cubic Ba2B12H12 [#202] by r2SCAN => volume-normalized absorption cross section of a small nanosphere in water (400–700 nm) 11 μm²/μm³, volume-normalized absorption cross section of a small nanosphere in water (700–1350 nm) 24 μm²/μm³
orthorhombic Li5MoBr8 [#65] by r2SCAN+U shifted to the HSE06 gap => absorption threshold for vertical transitions at α = 1 μm⁻¹ 3.72 eV, calculated excess of the optical onset over the energy gap 0.00 eV, absorption threshold for vertical transitions at α = 10 μm⁻¹ 4.12 eV, 589 nm absorption coefficient due to k-conserving transitions 0.00 per μm, η_max of an ideal 0.5 μm thick solar cell (direct transitions only) 0.4 %
orthorhombic NbIrZn [#63] by r2SCAN => ε_2 at 3 eV excluding the intraband (Drude) term 18, ε_2 at 5 eV excluding the intraband (Drude) term 14
tetragonal CsAgO [#139], point defect C_O, defect formation energy minimized over growth conditions by r2SCAN+rVV10 with HSE06 band edges => ΔE_f(q = +2) with the Fermi energy at the VBM 6.44 eV, ΔE_f(q = +1) with the Fermi energy at the VBM 7.04 eV, ΔE_f(q = 0) with the Fermi energy at the VBM 8.79 eV, ΔE_f(q = -1) with the Fermi energy at the VBM 11.11 eV